DFT results

Li2CaAs2 (space group I4/mmm) | HSEsol | net magnetic moment: 0.00 μB/formula unit
VMnNi2Sb2 (space group P21/m) | r2SCAN+rVV10 (remark: the magnetic order is undecided) | net magnetic moment: 0.00 μB/formula unit